Calculated properties

DFT (r2SCAN) run on tetragonal Ta-Mo-Fe compound TaMoFe [P4/nmm] finished: formation energy = -0.08 eV/atom
WC run on Cd4ZnS5 [I-4m2] finished: electron effective mass = 0.13 m_e
DFT (r2SCAN) run on Zn3BeS4 [I-42m], (001) surface, ending in half a plane of Zn over 2 S finished: surface energy = 0.90 J/m2
r2SCAN with HSE06 band edges run on triclinic hafnium zirconium oxide (Hf7ZrO16) [P-1], substitutional F impurity at the O site, site 2i at 0.24 0.95 0.36 (remark: further charges may be stable) finished: emission width at 300 K (hole capture at charge 0) = 0.61 eV
DFT (r2SCAN) run on cubic europium mercury oxide (Eu3HgO) [Pm-3m] finished: bulk modulus = 51 GPa
DFT (r2SCAN) run on cubic Hf-Ni-Cu-In compound HfNiCuIn [F-43m] finished: lattice constant a = 6.284 Å, density = 11.12 g/cm³, mean distance to the nearest neighbour = 2.721 Å, shortest distance from Ni to its first shell of neighbours = 2.721 Å, longest distance from Ni to its first shell of neighbours = 2.721 Å
DFT (r2SCAN) run on Ti3Mn5B2 [P4/mbm] finished: magnetisation = 0.82 T, spin polarisation at Fermi level = -39 %
DFT (r2SCAN) run on monoclinic Y-Mg-Rh compound Y4Mg3Rh2 [P2/m] finished: elastic constant (C46) = -1.5 GPa
AM05 run on Bi3O4Cl [C2/c] finished: lattice constant a = 19.399 Å, lattice constant b = 5.717 Å, lattice constant c = 5.739 Å, cell angle β = 106.82 degrees
r2SCAN + SOC run on monoclinic Dy(OH)2Cl [P2_1/m], hole carriers finished: highest power factor over relaxation time (with a coefficient of at least 100 microvolt per K, 300 K) = 7.8 ×10¹⁰ W/(m K² s)
DFT (r2SCAN) run on KAgTeF6 [P3] finished: distance to the next valence band = 0.12 eV
DFT (r2SCAN) run on pyrochlore lutetium titanate finished: density = 7.41 g/cm³, cohesive energy = 7.04 eV/atom [experimental value: density = 7290 kg/m³]
r2SCAN+rVV10 with dielectric-dependent hybrid r2SCAN band edges run on P-4m2 Si3Ge(110) [diamond structure (100)] on I-42d ZnSnP2(100) (remark: not checked against measurements) finished: valence offset (film less substrate) = 0.01 eV, conduction offset (film less substrate) = -0.97 eV
r2SCAN + SOC run on rhombohedral CdGa4As4S [R3m], hole carriers (remark: The undoped crystal's own electrons and holes change the coefficient by 10 μV/K or more up to 10¹⁸ per cm³ at 900 K, and the second set's often at heavier doping and lower temperature too. Those values hang on the gap, and on giving electrons and holes the same relaxation time. r2SCAN usually makes a gap too narrow. HSE06 gives these bands a gap of 1.17 eV) finished: Seebeck coefficient at 900 K (doping 1e+18 per cm³) = 493 μV/K, Seebeck coefficient at 900 K (doping 1e+19 per cm³) = 373 μV/K, Seebeck coefficient at 900 K (doping 1e+20 per cm³) = 203 μV/K, Seebeck coefficient at 900 K (doping 1e+21 per cm³) = 90 μV/K
DFT (r2SCAN) run on tetragonal Hg2TeF5 [P4_12_12] finished: least plasma energy over polarisations = 0.02 eV, ratio of the second-greatest to the greatest of the three principal plasma energies = 1, share of sunlight that a flat surface absorbs = 54 %, transmittance of daylight through a film 10 nm thick = 98 %, plasmonic quality −ε1/ε2 at 633 nm = 0.00, reflectance at 633 nm = 56 %
r2SCAN+U run on cubic radium chromium protactinium oxide (Ra2CrPaO6) [Fm-3m] finished: energy above hull = 0.0 meV/atom, density = 9.13 g/cm³, formation energy with spin-orbit coupling = -3.282 eV/atom
SevenNet-0 (machine-learned potential) run on Cs2Li4BiSb [Pmm2] finished: formation energy = -0.51 eV/atom
r2SCAN+rVV10 run on C2H8NO3P [P212121] finished: field gradient Vzz (P) = 3.33 ×10²¹ V/m², field gradient's asymmetry (P) = 0.36, field gradient Vzz (N) = 2.90 ×10²¹ V/m², field gradient's asymmetry (N) = 0.05, quadrupole coupling size (N) = 1.43 MHz, highest NQR line (N) = 1.09 MHz
DFT (r2SCAN) run on CdHgO2 [R-3m], (11-20) surface, 7.0 Å film finished: calculated band gap = 1.33 eV
DFT (r2SCAN) run on B27-titanium monoboride, (101) facet, terminated by Ti over Ti and B finished: tensile surface stress averaged over directions = 2.1 N/m
r2SCAN + SOC run on α-ZnP2 [P43212], holes finished: Seebeck coefficient at 900 K (doping 1e+18 per cm³) = 724 μV/K, Seebeck coefficient at 900 K (doping 1e+19 per cm³) = 526 μV/K, Seebeck coefficient at 900 K (doping 1e+20 per cm³) = 329 μV/K, Seebeck coefficient at 900 K (doping 1e+21 per cm³) = 143 μV/K
r2SCAN+rVV10 run on C12H26S2 [P-1] finished: elastic constant (C11) = 21.5 GPa, elastic constant (C12) = 3.8 GPa, elastic constant (C13) = 9.2 GPa, elastic constant (C22) = 24.6 GPa, elastic constant (C23) = 19.8 GPa, elastic constant (C33) = 38.9 GPa
DFT (r2SCAN) run on orthorhombic Sc-Ni-Ga compound Sc6Ni5Ga [Cmmm] finished: field gradient Vzz (Ga) = -0.79 ×10²¹ V/m², field gradient's asymmetry (Ga) = 0.01, quadrupole coupling size (Ga) = 3.25 MHz, highest NQR line (Ga) = 1.62 MHz
HSE06 + SOC run on h-boron nitride [P6_3/mmc], conduction-band electrons finished: Seebeck coefficient at 300 K (doping 1e+18 per cm³) = -477 μV/K, Seebeck coefficient at 300 K (doping 1e+19 per cm³) = -282 μV/K, Seebeck coefficient at 300 K (doping 1e+20 per cm³) = -113 μV/K, Seebeck coefficient at 300 K (doping 1e+21 per cm³) = -32 μV/K
r2SCAN+rVV10 run on Ra2VS4 [P21/m] finished: energy above hull = 0.0 meV/atom, cohesive energy = 4.79 eV/atom, density = 5.25 g/cm³, formation energy with spin-orbit coupling = -1.844 eV/atom
DFT (r2SCAN) run on orthorhombic copper scandium zirconium sulfide (CuScZrS4) [Imma], at 300 K finished: frequency below which heat is carried (50%) = 42 cm-1, frequency below which heat is carried (90%) = 100 cm-1
DFT (r2SCAN) run on Ni4Cu [I4/m] finished: permittivity at 633 nm (ε1) = -15, permittivity at 633 nm (ε2) = 20
hybrid DFT (HSE06) run on MnCoAs2 [Pnnm] finished: calculated band gap = 0.00 eV
r2SCAN+U run on monoclinic actinium scandium chromium oxide (Ac2ScCrO6) [P2_1/c] finished: calculated least direct gap = 3.41 eV, calculated band gap with spin-orbit coupling = 3.40 eV
r2SCAN+rVV10 run on tetragonal cesium gadolinium telluride (CsGdTe4) [P4/nbm] finished: Neel temperature = 2.8 K, mean field temperature = 7.2 K, Curie Weiss temperature = -16 K, magnon bandwidth = 0.85 meV, fastest magnon speed = 0.62 km/s
r2SCAN+rVV10 run on Rb3Ce3ThSe8 [R-3m] finished: electron mass (in the ab plane) = 12 m_e
r2SCAN+U run on monoclinic silver copper zinc fluoride (Ag2CuZnF6) [P2_1/c] finished: energy above hull = 5 meV/atom, density = 6.14 g/cm³